DFT (LDA) predicts that AlSe2 (space group Pa-3) (remark: doubtful: it includes the strain energy of another functional's geometry) has a structural energy difference relative to the P1 form of 49.02 meV per atom. r²SCAN+rVV10 and r²SCAN gives ZnTe (space group P63mc) a frequency of the most intense Raman mode of 180 1/cm, a % of total integrated Raman intensity in the dominant peak of 17, a Raman scattering efficiency S of the strongest mode of 7.5 ×10⁻⁹ per cm per sr, a Raman scattering efficiency dS/dΩ summed over all modes of 45 ×10⁻⁹ per cm per sr and an average electronic dielectric constant of 7.78. As measured, ZnTe (F-43m) has an electronic permittivity of 7.28 (300 K). r²SCAN with spin–orbit coupling gives conduction electrons in Zn5Te4Se (space group P3m1) (remark: The undoped crystal's own electrons and holes change the coefficient by 10 μV/K or more up to 10¹⁸ per cm³ at 900 K, and the second set's often at heavier doping and lower temperature too. Those values hang on the gap, and on giving electrons and holes the same relaxation time. r2SCAN usually makes a gap too narrow. HSE06 gives these bands a gap of 1.22 eV) an absolute Seebeck coefficient S(T = 300 K) at doping level N = 1e+18 cm⁻³ of -285 μV K⁻¹, an absolute Seebeck coefficient S(T = 300 K) at doping level N = 1e+19 cm⁻³ of -111 μV K⁻¹ and an absolute Seebeck coefficient S(T = 300 K) at doping level N = 1e+20 cm⁻³ of -17 μV K⁻¹. r²SCAN+rVV10 predicts that La2Sc2CBi2 (space group I4/mmm) has an absorption cross section per unit volume of a small sphere in water from 400 to 700 nm of 12 μm²/μm³ and an absorption cross section per unit volume of a small sphere in water from 700 to 1350 nm of 8.9 μm²/μm³. r²SCAN+rVV10 gives Pmmn Cu3Sn(001) on I41md NbAs(001) a minimum distance across the interface d_min of 2.55 angstrom. r²SCAN, at 300 K with vibrations gives CaNi2Al (space group Pmma) an equilibrium volume at 300 K (r2SCAN + phonons) of 17.05 A^3/atom. DD-RSH-CAM predicts that MgBe2O3 (space group Cmc21) has a calculated bandgap of 9.35 eV. DFT (r2SCAN) gives Bi3B6O14 (space group P1) a hull distance of 76 meV per atom, a cohesion energy of 5.72 eV atom⁻¹, a ρ of 6.21 g/cm^3 and an energy of formation including the spin-orbit interaction of -2.013 eV atom⁻¹. hybrid DFT (HSE06) predicts that ZrPd2 (space group I4/mmm) has a ΔEf of -0.95 eV atom⁻¹. r²SCAN+rVV10 with HSE06 band edges predicts that 1L WSSe (S side down) supported on HfN(100) (remark: this method failed a lab check: a barrier's change between two contacts, against spectra) has a Schottky barrier Φn of 0.412 eV and a Schottky barrier Φp of 1.52 eV. r²SCAN+rVV10 predicts that ZrTaSn2Se8 (space group P2/m) (remark: doubtful: it includes the strain energy of another functional's geometry) has a ΔEf of -0.80 eV atom⁻¹. DFT (r2SCAN) predicts that AgIn3Sn2S8 (space group R3m) has a plasma frequency of 0.55 eV, an rms Fermi velocity ⟨v_F²⟩^(1/2) of 2.33 ×10⁵ m/s, an electrical resistivity times electron MFP of 399 ×10⁻¹⁶ Ω m², a minimum plasma energy ħω_p of 0.40 eV, a maximum plasma frequency of 0.62 eV and a figure of merit ρλ along the optimal transport axis of 314 ×10⁻¹⁶ Ω m². r²SCAN+U predicts that a (110)-oriented NiMnO2F2 surface (space group P2/c) (outermost layer F, subsurface O) has a vertical relaxation of surface fluorine (negative towards the centre of the slab) of -0.10 angstrom. DFT (r2SCAN) gives Hf7AuC5 (space group Cmcm) a number of electrons in occupied 5d states per Hf atom of 2.9, a number of electrons in occupied 5d states per Au atom of 9.4, a mean energy of the filled gold 5d states measured from the Fermi level of -5.72 eV, a number of electrons in occupied 2p states per C atom of 3.4 and a mean energy of the filled carbon 2p states measured from the Fermi level of -3.10 eV. DFT (r2SCAN) gives Sc2TiO5 (space group Pnma) a ρ of 4.71 g/cm^3 and a cohesion energy of 6.94 eV atom⁻¹. DFT (r2SCAN) gives a neutral Al vacancy in GaAlN2 (space group Pmc21) (aluminum-rich environment) a formation energy without structural relaxation of 10.17 eV and a total magnetic moment change ΔM of 3 μ_B. r²SCAN+rVV10 predicts that Ru5Si3(010) on a Ta2GaC(0001) substrate has a work of separation per unit area of 5.35 J/m2, a minimum distance across the interface d_min of 2.48 angstrom and a contact potential across the interface of -0.40 eV. DFT (r2SCAN) predicts that VMoNi6 (space group Pmm2) has a ΔEf of -0.13 eV atom⁻¹. r²SCAN+rVV10 gives CsKLi2Te2 (space group P4mm) an average volume per atom of 32.7 A^3/atom. r²SCAN with spin–orbit coupling predicts that CuMnSnSe4 (space group Imma) has a magnetocrystalline anisotropy energy per unit volume of 0.61 MJ/m³, an E_MAE of 0.60 meV per magnetic atom, a magnetic anisotropy field HK of 5.3 T, a magnetic hardness parameter of 3.01, a theoretical maximum energy product of 17 kJ/m³ and a spin magnetization of 0.29 T. DFT (r2SCAN) gives TiVPd4 (space group Pmmm) a V quadrupolar coupling constant CQ (absolute value) of 3.00 MHz and a highest zero-field quadrupole resonance frequency of the V nuclei of 0.620 MHz. DFT (r2SCAN) predicts that Ni2P (space group P-62m) has a bulk modulus B of 209 GPa. r²SCAN+U predicts that Rb2Pu3TiO12 (space group R-3) has a magnetic moment of 0.33 μ_B/atom. r²SCAN+U predicts that Mn4Nb2O9 (space group P-3c1) (300 K) has a median phonon MFP for thermal transport of 27 nm, a median group velocity of heat-carrying phonons of 3.1 km/s and a median relaxation time of heat-carrying phonons of 6.0 ps.